Calculated properties

r2SCAN+rVV10 predicts that BiGeRuO7 in P1 has a volume per atom of 12.9 Å^3/atom.
r²SCAN gives Ga2NiMn in P4/mmm, #123 a logarithmic volume derivative of the magnetic moment of 1.22.